Simulation summary

Crystal; Space group; Functional; Unit-cell volume [Å³]; Number of formula units Z
Nb4Mo3Co2; P-3m1; PBEsol; 137.2; 1